{"compound": "Y4Sr3O9", "space_group": "R3", "method": "r²SCAN", "cell volume (hexagonal axes, Z = 3) [Å³]": 775.6}
{"compound": "Ag3V2F14", "space_group": "P3", "method": "r²SCAN+U", "cell volume (19 atoms) [Å³]": 301.7}
{"compound": "AlTlPo2", "space_group": "I4/mcm", "method": "PET-MAD-S 1.6 (machine-learned potential)", "cell volume (Z = 4) [Å³]": 555.7}
{"compound": "MgLi2As", "space_group": "F-43m", "method": "GGA-PBE", "cell volume [Å³]": 287.7, "number of atoms in the cell": 16}
{"compound": "beta1-ZnNi", "method": "GGA-PBEsol", "cell volume [Å³]": 23.03, "number of formula units Z": 1}
{"compound": "CuRh5Y6", "space_group": "Cmmm", "method": "GGA-PBEsol", "cell volume (24 atoms) [Å³]": 467.6}
{"compound": "SnTiSe4", "space_group": "P3m1", "method": "PET-MAD-S 1.6+D3(BJ) (machine-learned potential)", "cell volume (6 atoms) [Å³]": 145.8, "volume per atom [Å³]": 24.30}
{"compound": "Cd4ZnSe5", "space_group": "I-4m2", "method": "LDA", "cell volume [Å³]": 522.5, "number of formula units Z": 2}
{"compound": "LaOHSe", "space_group": "P4/nmm", "method": "r²SCAN", "cell volume (Z = 2) [Å³]": 156.1, "volume per atom [Å³]": 19.51}
{"compound": "Cd5BeSe6", "space_group": "P3m1", "method": "GGA-PBEsol", "cell volume [Å³]": 316.9, "number of atoms in the cell": 12}
{"compound": "ordered chalcopyrite zinc tin phosphide", "method": "GGA-PBEsol", "cell volume (Z = 4) [Å³]": 356.5}
{"compound": "Al2GaB3Sb6", "space_group": "P3m1", "method": "GGA-PBEsol", "cell volume (Z = 1) [Å³]": 276.4, "volume per atom [Å³]": 23.03}
{"compound": "tetraindium tritelluride", "space_group": "Pnnm", "method": "r²SCAN0", "cell volume (28 atoms) [Å³]": 927.9}
{"compound": "NiNb2B2", "space_group": "P4/mbm", "method": "r²SCAN", "cell volume [Å³]": 112.4, "number of atoms in the cell": 10}
{"compound": "Ga7N2P2Sb3", "space_group": "R3m", "method": "r²SCAN", "cell volume (hexagonal axes) [Å³]": 885.3, "number of atoms in the cell": 42, "volume per atom [Å³]": 21.08}
{"compound": "MnVO3", "space_group": "R-3", "method": "r²SCAN", "cell volume (hexagonal axes) [Å³]": 311.4, "number of formula units Z": 6}
{"compound": "V4B3N", "space_group": "Cmcm", "method": "r²SCAN", "cell volume [Å³]": 284.5, "number of atoms in the cell": 32, "volume per atom [Å³]": 8.890}
{"compound": "Cu6Ni", "space_group": "P-1", "method": "HSE", "cell volume [Å³]": 81.97, "number of formula units Z": 1}
{"compound": "SnCd4Se5", "space_group": "Imm2", "method": "r²SCAN", "cell volume (20 atoms) [Å³]": 609.6, "volume per atom [Å³]": 30.48}
{"compound": "Cu5AgPt2", "space_group": "P4/mmm", "method": "MS1", "cell volume [Å³]": 102.9, "number of atoms in the cell": 8}
{"compound": "BiSnIn2Pd", "space_group": "P3m1", "method": "HSE", "cell volume [Å³]": 131.1, "number of atoms in the cell": 5}
{"compound": "Pb5Se4Te", "space_group": "P3m1", "method": "GGA-PBEsol", "cell volume [Å³]": 726.3, "number of formula units Z": 2}
{"compound": "InB3P2As2", "space_group": "Amm2", "method": "LDA", "cell volume [Å³]": 249.6, "number of atoms in the cell": 16, "volume per atom [Å³]": 15.60}
{"compound": "NbBiSr2Te6", "space_group": "P-3m1", "method": "MACE-MPA-0 (machine-learned potential)", "cell volume (10 atoms) [Å³]": 373.1}
{"compound": "Zn2SnMgO4", "space_group": "Pm", "method": "RPBE", "cell volume [Å³]": 116.4, "number of atoms in the cell": 8}
{"compound": "TaRbB2O6", "space_group": "Pmn2_1", "method": "GGA-PBE", "cell volume (20 atoms) [Å³]": 292.0}
{"compound": "HfLu6O11", "space_group": "Cmc2_1", "method": "PBE0", "cell volume [Å³]": 1115, "number of atoms in the cell": 72}
{"compound": "Hg2U", "space_group": "P6/mmm", "method": "MACE-MPA-0 (machine-learned potential)", "cell volume (3 atoms) [Å³]": 69.38, "volume per atom [Å³]": 23.13}
{"compound": "VPtSe4", "space_group": "C2/m", "method": "rev-vdW-DF2", "cell volume [Å³]": 249.1, "number of formula units Z": 2}
{"compound": "ZnMgBa6O8", "space_group": "R32", "method": "r²SCAN", "cell volume (hexagonal axes) [Å³]": 900.4, "number of formula units Z": 3, "volume per atom [Å³]": 18.76}
{"compound": "Cu3Ni", "space_group": "P63/mmc", "method": "EAM (force field)", "cell volume [Å³]": 94.33, "number of atoms in the cell": 8}
{"compound": "Tl2SeCl4Br2", "space_group": "I4/mmm", "method": "HSE", "cell volume [Å³]": 536.9, "number of formula units Z": 2}